DFT results

Formula & Space group & Method & Mean interatomic distance between chlorine and its 2 nearest neighbouring atoms [Å] & Mean interatomic distance between bromine and its 2 nearest neighbouring atoms [Å] \\
\hline
Zn3AsBr2Cl & Pm & r²SCAN & 2.299 & 2.582 \\